1. Bi2CuF12 (space group P-1): r²SCAN+rVV10 closest Cu–F contact distance 1.91 Å, closest Bi–F contact distance 1.97 Å